We ran r2SCAN+U, at the ground state's structure on Cl5 Gd3 O6 Si2 (C2/m, No. 12) and found that its Ce(III) 5d level depth below EC (est.) is 0.63 eV.